Calculated properties

Task: estimate the r2SCAN meta-GGA result for CaPdTe (space group P63mc).
Answer: ⟨V_Bader⟩(Ca) 14.3 Å³, ⟨V_Bader⟩(Pd) 24.7 Å³ and ⟨V_Bader⟩(Te) 33.3 Å³

Q: What does r2SCAN meta-GGA give for tetragonal Y2Ni3AlSi4 (space group P-4m2, no. 115)?
A: The E_form is -0.82 eV atom⁻¹.

Task: estimate the r2SCAN meta-GGA result for tetragonal V4Ru5Pd (space group P4/mmm, no. 123).
Answer: ε_2^inter(3 eV) 34 and ε_2^inter(5 eV) 11

Q: What does r2SCAN with HSE06 band edges give for C_P in chalcopyrite Ga0.5Al0.5P (in the growth that favours it most)?
A: The formation energy for E_F in the middle of the band gap is 1.27 eV.